r2SCAN+rVV10 predicts that YLa₂Sr₃Te₆ (space group C2/m) has a volume of the conventional unit cell of 818.9 Å³, a number of atoms in the cell of 24 and a volume per atom of 34.12 Å³.

DFT-r2SCAN predicts that Ca6MgZn (space group I4/mmm) has a unit cell volume of 565.9 Å³, a number of formula units Z of 2 and a volume per atom of 35.37 Å³.

r2SCAN+rVV10 gives Bi₂NiBa (space group Cmcm) a unit cell volume of 454.1 Å³, a number of formula units Z of 4 and a volume per atom of 28.38 Å³.

DFT-PBEsol predicts that Ga₄Rh₂Zr₃ (space group P-6) has a cell volume V (Z = 1) of 151.3 Å³ and a volume per atom of 16.81 Å³.

DFT-r2SCAN predicts that RbNa2H3 (space group Immm) has a unit-cell volume of 220.1 Å³ and a number of formula units Z of 2.

DFT-HSE06 gives PtPdCl₆ (space group R-3) a unit-cell volume (hexagonal axes) of 526.5 Å³ and a number of formula units Z of 3.

r2SCAN+rVV10 gives CaPo (calcium polonide) (space group Fm-3m) a unit cell volume (8 atoms) of 274.9 Å³.

DFT-PBEsol predicts that Cu₂TaMg (space group Pmmm) has a unit cell volume (4 atoms) of 58.70 Å³.

DFT-HSE06 predicts that In2Al2As3Sb (space group Cm) has a unit cell volume of 431.2 Å³, a number of atoms in the cell of 16 and a volume per atom of 26.95 Å³.

DFT-HSE06 gives ordered FeSi₀.₂₅Ge₀.₇₅ (space group Im-3m) a unit cell volume (16 atoms) of 177.1 Å³ and a volume per atom of 11.07 Å³.

DFT-r2SCAN gives PtZrGe₂ (space group P4/nmm) a cell volume of 139.0 Å³, a number of formula units Z of 2 and a volume per atom of 17.38 Å³.

DFT-r2SCAN predicts that Sc2FeB2 (space group P4/nmm) has a unit-cell volume (10 atoms) of 136.2 Å³.

MACE-MPA-0 (machine-learned potential) predicts that CrLiS₂ (space group C2/m) has a volume of the conventional unit cell of 128.1 Å³ and a number of formula units Z of 2.

DFT-PBE predicts that MnP-type nickel monosilicide (space group Pnma) has a unit cell volume (8 atoms) of 97.76 Å³ and a volume per atom of 12.22 Å³.

DFT-r2SCAN gives MoVTi₂N₄ (space group P-6m2) a volume of the unit cell of 75.76 Å³, a number of formula units Z of 1 and a volume per atom of 9.470 Å³.

DFT-r2SCAN gives Pt₄Ca₂LiSi₃ (space group P-4m2) a unit cell volume of 173.2 Å³, a number of formula units Z of 1 and a volume per atom of 17.32 Å³.